r²SCAN gives Sc4AgAu2Ga (R-3m) a real part ε1 of the complex permittivity for 633 nm light of 2.3 and an imaginary permittivity ε″ at 633 nm of 11.